According to r2SCAN, Pa₂SiO₇ (I222, #23) has a unit cell volume of 290.2 Å³, a number of atoms in the cell of 20 and a volume per atom of 14.51 Å³.
At the r²SCAN+rVV10 level, Cs₂Se₂O₅ (C2/c, #15) shows a unit cell volume (36 atoms) of 789.5 Å³.